DFT results

crystal  space group  theory  volume per atom [Å3/atom]
Ag2GaSbS4  Pmn21  r2SCAN meta-GGA  23